{"compound": "ilmenite-type VCuO₃", "space_group": "R3̄", "method": "r²SCAN+rVV10", "net magnetic moment μ [μB per atom]": 0.00}
{"compound": "CuPtLaGe₂", "space_group": "I4̄m2", "method": "DFT (r2SCAN)", "interband ε_2 averaged over 800–2500 nm": 20}
{"compound": "HgCd₆Se₃Te₄", "space_group": "R3m", "method": "DFT (r2SCAN)", "effective mass of electrons [m_e]": 0.06}
{"compound": "Ga₂RhHf₂", "space_group": "P4/mbm", "method": "DFT (r2SCAN)", "lightness (L*)": 74, "colour parameter a*": 0.00, "CIE 1976 b* coordinate": -4, "C*": 4}